DFT results

Y₃GaS in Cmcm by r2SCAN+rVV10 → magnitude of e²qQ/h at the S site 2.98 MHz, maximum sulfur nuclear quadrupole resonance (NQR) frequency 1.59 MHz
CoMnSeO₆ in C2/c, at T = 300 K by r2SCAN+U → κ-weighted median phonon group velocity for transport along the least conductive direction 2.5 km/s, median lifetime of heat-carrying phonons along the direction of lowest thermal conductivity 13 ps
KLi2P in P6/mmm, (0001) surface by DFT-r2SCAN → surface energy σ 0.5 J m⁻²
LaGaSe₂ in Cm by r2SCAN+rVV10 and r2SCAN → elastic constant C44 39.9 GPa, elastic constant C55 35.9 GPa, elastic constant C66 51.7 GPa, elastic constant C15 0.7 GPa, elastic constant C25 0.9 GPa, elastic constant C35 -1.4 GPa